| Compound | Symmetry | Case | Method | Remark | Result |
|---|---|---|---|---|---|
| orthorhombic AlSr2Si | Amm2, #38 | - | DFT-r2SCAN | - | reflectance (λ = 450 nm) 42 %; reflectance (λ = 550 nm) 36 %; reflectance (λ = 633 nm) 49 %; reflectance (λ = 650 nm) 49 % |
| zinc-blende ZnSe | - | W diffusing interstitially, +1 charge state, unpaired electrons: 1 | DFT-r2SCAN | The search reached its limit of time before it had tried every likely hop, so a lower path is likelier than usual; If the spin changes on the way, to 3 unpaired electrons, the barrier in r2SCAN could be as low as 0.72 eV | 3D migration barrier 1.14 eV |
| orthorhombic Ti4Zr3As4 | Immm, #71 | - | DFT-r2SCAN | - | atomic volume 17.8 Å³/atom |
| monoclinic Cu3Zn3As4O16 | P2_1/c, #14 | - | r2SCAN+U | - | magnetization M 0.04 μB/atom |